DFT results

1. Sr4S3 in Pm-3m: r²SCAN mass density 3.36 g/cc, E_compound − E_competing phases 62 meV/atom, energy of cohesion 4.34 eV/atom, Fermi-level density of states 0.08 per eV per atom